YB3O6 (Ibam, #72) by HSE -> theoretical least direct gap 7.20 eV
SrIr2Sb2 (P2_1/m, #11) by r²SCAN -> states at Fermi level with spin-orbit coupling 0.48 per eV per atom